We ran r2SCAN+U+rVV10 on triclinic F4Mo [P1, triclinic] and found that its closest Mo–F contact distance is 1.85 Å.
When monoclinic CeLi3Pa2Se6 [C2/m, monoclinic] is calculated with r2SCAN, the closest Li–Se contact distance is 2.78 Å, the closest Pa–Se contact distance is 2.91 Å and the closest Ce–Se contact distance is 2.99 Å.
We ran r2SCAN+U on Mn2(SO4)(OH)2 [C2/c] and found that its closest H–O contact distance is 0.97 Å, its closest S–O contact distance is 1.48 Å and its closest Mn–O contact distance is 2.11 Å.
When rhombohedral CoCu2GaSc4 [R-3m, rhombohedral] is calculated with r2SCAN, the closest Sc–Co contact distance is 2.70 Å, the closest Sc–Cu contact distance is 2.74 Å and the closest Sc–Ga contact distance is 2.85 Å.
When La2CuZn5 [Cmcm] is calculated with r2SCAN, the closest Cu–Zn contact distance is 2.50 Å, the Zn–Zn nearest-neighbor distance is 2.52 Å and the closest La–Zn contact distance is 3.13 Å.
When CoHPO3·H2O [Pca21] is calculated with r2SCAN+U+rVV10, the closest H–O contact distance is 0.98 Å, the closest H–P contact distance is 1.40 Å, the closest P–O contact distance is 1.52 Å and the closest Co–O contact distance is 2.06 Å.
We ran r2SCAN on orthorhombic TeY4Zn [Pnma, orthorhombic] and found that its closest Y–Zn contact distance is 2.96 Å and its closest Y–Te contact distance is 3.20 Å.
When KTcCl5 [P-1] is calculated with r2SCAN+rVV10, the closest Tc–Cl contact distance is 2.33 Å and the closest K–Cl contact distance is 3.23 Å.
When TaW4Si10 [I4/mmm] is calculated with r2SCAN, the Si–Si nearest-neighbor distance is 2.58 Å, the closest W–Si contact distance is 2.60 Å and the closest Ta–Si contact distance is 2.65 Å.
When CuNi2AsO6 [P1] is calculated with r2SCAN+U, the closest As–O contact distance is 1.80 Å, the closest Ni–O contact distance is 1.88 Å and the closest Cu–O contact distance is 1.91 Å.
When HfAsH [P-6m2] is calculated with r2SCAN, the closest Hf–H contact distance is 2.08 Å and the closest Hf–As contact distance is 2.75 Å.
When monoclinic AsMgPSi [Cc, monoclinic] is calculated with r2SCAN, the closest Si–P contact distance is 2.26 Å, the closest Si–As contact distance is 2.35 Å and the closest Mg–P contact distance is 2.54 Å.
We ran r2SCAN+rVV10 on rhombohedral BaPdSrZn [R3m, rhombohedral] and found that its closest Pd–Zn contact distance is 2.58 Å, its closest Sr–Zn contact distance is 3.24 Å and its closest Ba–Pd contact distance is 3.36 Å.
We ran r2SCAN+rVV10 on rhombohedral Br6CdRb2Sn [R-3, rhombohedral] and found that its closest Cd–Br contact distance is 2.76 Å, its closest Sn–Br contact distance is 2.92 Å and its closest Rb–Br contact distance is 3.43 Å.
When Sr2MgIr2 [C2/c] is calculated with r2SCAN, the Ir–Ir nearest-neighbor distance is 2.53 Å, the closest Mg–Ir contact distance is 2.70 Å and the closest Sr–Ir contact distance is 3.14 Å.
We ran r2SCAN on tetragonal GeSU [P4/nmm, tetragonal] and found that its Ge–Ge nearest-neighbor distance is 2.72 Å and its closest U–S contact distance is 2.81 Å.